Computed values

GGA-PBEsol gives Hf2WGa3 (R-3m) an atomic volume of 16.8 Å3/atom.